Simulation summary

r2SCAN+rVV10 run on P-4m2 AlInAs2(001) [zincblende (100)] on I-42d MgGeAs2(001) finished: distance between the closest film and substrate atoms = 2.45 Å
r2SCAN+rVV10 run on orthorhombic TiSi (001)/trigonal HfSe2 (0001) junction finished: shortest nearest-neighbor distance across the interface = 2.64 Å, interface dipole Δ = -1.05 eV
r2SCAN+rVV10 run on Fd-3m Si(111) on R-3 CrGeTe3(0001) finished: shortest nearest-neighbor distance across the interface = 2.65 Å
r2SCAN+rVV10 run on tetragonal CdSnAs2 (100)/cubic ZnGa2O4 (100) junction finished: shortest nearest-neighbor distance across the interface = 2.15 Å, interface dipole Δ = -0.960 eV
r2SCAN+rVV10 run on monoclinic YTaO4 (001)/trigonal SiO2 (10-10) junction finished: shortest nearest-neighbor distance across the interface = 1.62 Å
r2SCAN+rVV10 run on Fm-3m Ni(100) on Fm-3m NaCl(100) finished: shortest nearest-neighbor distance across the interface = 2.77 Å, interface dipole Δ = 2.12 eV
r2SCAN+rVV10 run on hexagonal NbSe2 (0001)/orthorhombic CuSbS2 (001) junction finished: shortest nearest-neighbor distance across the interface = 3.21 Å, interface dipole Δ = 1.34 eV
r2SCAN+rVV10 run on face-centered cubic Ag (111)/orthorhombic Rb2S3 (110) junction finished: shortest nearest-neighbor distance across the interface = 2.68 Å, interface dipole Δ = 1.71 eV
r2SCAN+rVV10 run on tetragonal BaNb4O6 (001)/hexagonal BeO (10-10) junction finished: shortest nearest-neighbor distance across the interface = 1.73 Å, interface dipole Δ = -3.26 eV
r2SCAN+rVV10 run on B2 NdZn (110)/pyrochlore-type La2Zr2O7 (110) junction finished: shortest nearest-neighbor distance across the interface = 2.30 Å, interface dipole Δ = 1.05 eV
r2SCAN+rVV10 run on fcc Cu (100)/rhombohedral CaMgC2O6 (10-14) junction finished: shortest nearest-neighbor distance across the interface = 2.18 Å, interface dipole Δ = 0.978 eV
r2SCAN+rVV10 run on tetragonal TiAl (110)/defect chalcopyrite ZnIn2Se4 (100) junction finished: shortest nearest-neighbor distance across the interface = 2.59 Å, interface dipole Δ = -1.06 eV